Calculated properties

r2SCAN meta-GGA gives L12 Rh3V (under biaxial strain of +1.6% in the (001) plane, other dimensions fixed) a mean Fermi velocity of 4.902 10⁵ m/s, an energy relative to the unstrained cell of 12.90 meV/atom and a mean in-plane stress, positive in tension of 9.342 GPa.
r2SCAN+rVV10 predicts that NiTi2La (P4/mmm) (remark: doubtful) has a mean Fermi velocity of 2.348 10⁵ m/s.
mBEEF predicts that Li2IrMg (F-43m) (remark: doubtful) has a mean Fermi velocity of 6.387 10⁵ m/s.